DFT results

PBEsol+D3 predicts that Mg3ZnSe3Te [Cm] has a mixing energy relative to Zn4Se3Te and Mg4Se3Te in the Cm structure of 9.794 meV per atom.